Simulation summary

PBEsol predicts that a neutral missing Te atom (next to 4 Ag and 2 Bi) in Ag₃BiTe₄ (C2/m) (24-atom supercell) has a DOS near EF (about ±0.4 eV) of 0.391 states/eV per atom. r²SCAN gives BiMgAtO6 (P312) a mean atomic volume of 13.7 A^3/atom. MS-B86bl gives TaMoAu₂ (Cmmm) an enthalpy of formation of 0.02 eV atom⁻¹. HSE06 gives C3H15Cl3MnNO3P (P21) a theoretical min. direct gap of 5.36 eV. r²SCAN predicts that LaCoGeSi (P2₁/m) has a magnetic moment per atom of 0.19 μB per atom. HSE06 gives a N atom occupying an O lattice site in GeAs₂O₄ (P2₁/c) (Wyckoff position 4e at (0.17, 0.23, 0.81)) (remark: further charges may be stable) a (1+/1−) transition level above the valence band of 1.11 eV and a (1+/1−) transition level below the conduction band of 2.87 eV. r²SCAN+rVV10 and r²SCAN gives Li2In2GeSe6 (Cc) a ⟨ħω_LO⟩ of 26 meV. r²SCAN+rVV10 gives a-Hf–Si–O (25.3 at.% Hf, 8 at.% Si and 66.7 at.% O) (remark: a learned potential made the glass) a mass density (ρ) of 7.67 g/cm^3. r²SCAN predicts that Pt-for-Ni substitution at the NiGe/Ge interface, NiGe(001) ∥ Ge(001) (impurity sheet density 1.03×10¹⁴ cm⁻²) (remark: the Fermi level reaches a band edge; an idealized interface; this method failed its lab check) has an electron injection barrier at the contact of 0.38 eV and a Schottky barrier height for holes of -0.03 eV. OFR2 predicts that ZrGe (Cmcm) (-3% biaxial strain in the (001) plane) has a mean atomic volume of 17.9 A^3/atom. r²SCAN+rVV10 shifted to the HSE06 gap gives LiSr₂PuSe₄ (P2/m) a long-wavelength refractive index of 2.31, a high-frequency dielectric constant of 5.35, a refractive index n (λ = 589 nm) of 2.52, a birefringence in the long-wavelength limit of 0.104, a refractive-index anisotropy at 589 nm of 0.270 and an absorption threshold for vertical transitions at α = 1 μm⁻¹ of 2.18 eV. r²SCAN+rVV10 gives TiS2 (P-3m1) a layer thickness between outermost atomic planes of 2.81 Å, a layer strain upon isolation from the bulk of 0.0 %, an interlayer distance in the bulk crystal of 5.74 Å and a shortest interlayer contact of 3.53 Å. vdW-DF3-opt2 predicts that Ta2MoS4Se2 (P3m1) has a theoretical Eg of 0.00 eV. r²SCAN with spin–orbit coupling predicts that p-type carriers in perovskite strontium hafnium sulfide has a maximum power factor divided by relaxation time at 600 K of 16 ×10¹⁰ W/(m K² s) and a maximum power factor divided by relaxation time at 900 K of 27 ×10¹⁰ W/(m K² s). r²SCAN gives AgInGeS₄ (I4̄) an enthalpy of formation of -0.51 eV atom⁻¹. r²SCAN with HSE06 band edges gives antisite Bi on the Pt sublattice in pyrochlore bismuth platinate (assuming phase equilibrium with the bulk decomposition products) a formation energy at the VBM for charge state -1 of 2.14 eV.